Simulation summary

Sc₃GaO [Pm3̄m, #221] | r²SCAN | √⟨u²⟩ per Cartesian component for Sc at 298 K 0.083 Å | √⟨u²⟩ per Cartesian component for Ga at 298 K 0.081 Å | √⟨u²⟩ per Cartesian component for O at 298 K 0.070 Å
Sr2Fe3O3S2 [Pbam] | r²SCAN | √⟨u²⟩ per Cartesian component for Sr at 298 K 0.089 Å | √⟨u²⟩ per Cartesian component for Fe at 298 K 0.106 Å | √⟨u²⟩ per Cartesian component for O at 298 K 0.091 Å | √⟨u²⟩ per Cartesian component for S at 298 K 0.091 Å
scheelite-type calcium molybdate | r²SCAN | √⟨u²⟩ per Cartesian component for Ca at 298 K 0.085 Å | √⟨u²⟩ per Cartesian component for Mo at 298 K 0.075 Å | √⟨u²⟩ per Cartesian component for O at 298 K 0.097 Å
NdPO4 [P21/c] | r²SCAN | √⟨u²⟩ per Cartesian component for Nd at 298 K 0.067 Å | √⟨u²⟩ per Cartesian component for P at 298 K 0.063 Å | √⟨u²⟩ per Cartesian component for O at 298 K 0.087 Å
GaAl7O12 [R-3] | r²SCAN | √⟨u²⟩ per Cartesian component for Ga at 298 K 0.053 Å | √⟨u²⟩ per Cartesian component for Al at 298 K 0.054 Å | √⟨u²⟩ per Cartesian component for O at 298 K 0.058 Å
Ba₂H₃I [P3̄m1, #164] | r²SCAN | √⟨u²⟩ per Cartesian component for Ba at 298 K 0.113 Å | √⟨u²⟩ per Cartesian component for H at 298 K 0.188 Å | √⟨u²⟩ per Cartesian component for I at 298 K 0.132 Å
dibarium trisilicate (Ba₂Si₃O₈) [P2₁/c, #14] | r²SCAN | √⟨u²⟩ per Cartesian component for Ba at 298 K 0.095 Å | √⟨u²⟩ per Cartesian component for Si at 298 K 0.081 Å | √⟨u²⟩ per Cartesian component for O at 298 K 0.110 Å
PdAl₂ [Fm3̄m, #225] | r²SCAN | √⟨u²⟩ per Cartesian component for Pd at 298 K 0.084 Å | √⟨u²⟩ per Cartesian component for Al at 298 K 0.090 Å
cesium magnesium phosphate (CsMgPO₄) [P2₁/c, #14] | r²SCAN | √⟨u²⟩ per Cartesian component for Cs at 298 K 0.150 Å | √⟨u²⟩ per Cartesian component for Mg at 298 K 0.105 Å | √⟨u²⟩ per Cartesian component for P at 298 K 0.100 Å | √⟨u²⟩ per Cartesian component for O at 298 K 0.155 Å
suolunite (Ca₂Si₂O₅(OH)₂·H₂O) | r²SCAN | √⟨u²⟩ per Cartesian component for Ca at 298 K 0.086 Å | √⟨u²⟩ per Cartesian component for H at 298 K 0.150 Å | √⟨u²⟩ per Cartesian component for Si at 298 K 0.074 Å | √⟨u²⟩ per Cartesian component for O at 298 K 0.101 Å
HfTi3N4 [Pm-3m] | r²SCAN | √⟨u²⟩ per Cartesian component for Hf at 298 K 0.046 Å | √⟨u²⟩ per Cartesian component for Ti at 298 K 0.065 Å | √⟨u²⟩ per Cartesian component for N at 298 K 0.059 Å
RbF·H₂O [Pnma, #62] | r²SCAN | √⟨u²⟩ per Cartesian component for Rb at 298 K 0.162 Å | √⟨u²⟩ per Cartesian component for O at 298 K 0.209 Å | √⟨u²⟩ per Cartesian component for H at 298 K 0.198 Å | √⟨u²⟩ per Cartesian component for F at 298 K 0.173 Å
X2-scandium oxyorthosilicate | r²SCAN | √⟨u²⟩ per Cartesian component for Sc at 298 K 0.070 Å | √⟨u²⟩ per Cartesian component for Si at 298 K 0.060 Å | √⟨u²⟩ per Cartesian component for O at 298 K 0.084 Å
potassium hydrosulfide (KSH) [P2₁/m, #11] | r²SCAN | √⟨u²⟩ per Cartesian component for K at 298 K 0.177 Å | √⟨u²⟩ per Cartesian component for H at 298 K 0.276 Å | √⟨u²⟩ per Cartesian component for S at 298 K 0.173 Å
RhSbTe [P2₁3, #198] | r²SCAN | √⟨u²⟩ per Cartesian component for Rh at 298 K 0.061 Å | √⟨u²⟩ per Cartesian component for Sb at 298 K 0.066 Å | √⟨u²⟩ per Cartesian component for Te at 298 K 0.065 Å
open-framework silicon (Si24) | r²SCAN | √⟨u²⟩ per Cartesian component for Si at 298 K 0.080 Å